We ran r2SCAN on Pd7GaP2Te2 (I4/mmm) and found that its unit-cell volume is 433.2 Å³, its number of formula units Z is 2 and its volume per atom is 18.05 Å³.

We ran HSE06 on LiSc2NbO6 (P21/c) and found that its unit cell volume is 220.6 Å³ and its number of atoms in the cell is 20.

When La2MnAs2Te (Pmmn, orthorhombic) is calculated with r2SCAN, the unit cell volume is 346.7 Å³, the number of formula units Z is 2 and the volume per atom is 28.89 Å³.

When LaAu2Zn2 (I4/mmm, tetragonal) is calculated with PBEsol, the unit cell volume (10 atoms) is 202.7 Å³.

When CaScSeS (R3m, rhombohedral) is calculated with HSE06, the unit cell volume (hexagonal axes, Z = 3) is 254.2 Å³.

We ran PBEsol on Hg3S2Se (Imm2, orthorhombic) and found that its volume of the unit cell is 317.6 Å³, its number of atoms in the cell is 12 and its volume per atom is 26.46 Å³.

When WMoO6 (P21) is calculated with r²SCAN+U, the unit cell volume is 216.3 Å³ and the number of atoms in the cell is 16.

We ran r2SCAN on NaCl-type CdS and found that its unit cell volume is 162.2 Å³ and its number of atoms in the cell is 8.